* 2H-silicon carbide [P6_3mc, no. 186], interstitial Ne (Ne_i): the study of a defect (r²SCAN, against HSE06's band edges) defect's formation energy in mid-gap, under the growth that favours it 6.40 eV, interstitial's formation energy in mid-gap, from its element 6.40 eV
* α-niobium dioxide, interstitial Ga (Ga_i): the study of a defect (r²SCAN, against HSE06's band edges) defect's formation energy in mid-gap, under the growth that favours it 2.67 eV, interstitial's formation energy in mid-gap, from its element 2.63 eV
* Ba3SiS5 [Pnma, no. 62], C incorporated on the S sublattice (C_S): the study of a defect (r²SCAN+rVV10, against HSE06's band edges) defect's formation energy in mid-gap, under the growth that favours it 3.92 eV
* ordered Ga0.75Al0.25P [I-42m, no. 121], Cd incorporated on the Ga sublattice (Cd_Ga): the study of a defect (r²SCAN, against HSE06's band edges) defect's formation energy in mid-gap, under the growth that favours it 0.43 eV, defect's formation energy in mid-gap on its cheapest site, under the growth that favours it 0.43 eV
* Ba2Si5N8 [Pmn2_1, no. 31], interstitial Li (Li_i): the study of a defect (r²SCAN, against HSE06's band edges) defect's formation energy in mid-gap, under the growth that favours it 1.10 eV, interstitial's formation energy in mid-gap, from its element 0.31 eV
* InAsS4 [I-4, no. 82], Te incorporated on the As sublattice (Te_As): the study of a defect (r²SCAN+rVV10, against HSE06's band edges) defect's formation energy in mid-gap, under the growth that favours it 1.44 eV
* TlI-type tin monosulfide, interstitial Al (Al_i): the study of a defect (r²SCAN+rVV10, against HSE06's band edges) defect's formation energy in mid-gap, under the growth that favours it 2.11 eV, interstitial's formation energy in mid-gap, from its element 0.39 eV
* ordered ZnSn0.5Si0.5N2 [Pna2_1, no. 33], Al incorporated on the Si sublattice (Al_Si): the study of a defect (r²SCAN+rVV10, against HSE06's band edges, with one trapped carrier's self-interaction removed) defect's formation energy in mid-gap, under the growth that favours it 0.88 eV
* Ga3PbTe3I2 [P3m1, no. 156], interstitial H (H_i): the study of a defect (r²SCAN+rVV10, against HSE06's band edges) defect's formation energy in mid-gap, under the growth that favours it 1.39 eV
* Li2PdBr4 (lithium tetrabromopalladate(II)) [Cmce, no. 64], Se incorporated on the Br sublattice (Se_Br): the study of a defect (r²SCAN+rVV10, against HSE06's band edges) defect's formation energy in mid-gap, under the growth that favours it 1.75 eV
* Al2ZnGeN4 [I-42m, no. 121], Al interstitial (Al_i): the study of a defect (r²SCAN, against HSE06's band edges, with one trapped carrier's self-interaction removed) defect's formation energy in mid-gap, under the growth that favours it 5.96 eV, interstitial's formation energy in mid-gap, from its element 3.37 eV
* MgGa2GeN4 [I-42m], interstitial Pd: the study of a defect (r²SCAN, against HSE06's band edges) defect's formation energy in mid-gap, under the growth that favours it 6.29 eV, interstitial's formation energy in mid-gap, from its element 5.26 eV
* ordered Sr0.25Ca0.75O [Pm-3m, no. 221], interstitial Mg (Mg_i): the study of a defect (r²SCAN, against HSE06's band edges, with one trapped carrier's self-interaction removed) defect's formation energy in mid-gap, under the growth that favours it 1.81 eV, interstitial's formation energy in mid-gap, from its element 1.70 eV
* CoSbS (cobalt antimony sulfide) [P2_13, no. 198], interstitial Li (Li_i): the study of a defect (r²SCAN, against HSE06's band edges) defect's formation energy in mid-gap, under the growth that favours it 3.05 eV, interstitial's formation energy in mid-gap, from its element 0.94 eV
* Sc2O2Se [P6_3/mmc, no. 194], N incorporated on the O sublattice (N_O): the study of a defect (r²SCAN+rVV10, against HSE06's band edges) defect's formation energy in mid-gap, under the growth that favours it 0.25 eV
* skutterudite cobalt triarsenide [Im-3, no. 204], interstitial Cl (Cl_i): the study of a defect (r²SCAN, against HSE06's band edges) defect's formation energy in mid-gap, under the growth that favours it 0.05 eV, interstitial's formation energy in mid-gap, from its element -1.15 eV